Calculated properties

cubic Ba2ScAuO6 [#225] / DFT (LDA) (remark: doubtful) / average electron effective mass 0.54 m0
C6H2B2Br2Se4 [P-1], on the lattice of C6H2B2Cl2Se4 / r2SCAN+D3(BJ) / average electron effective mass 1.43 m0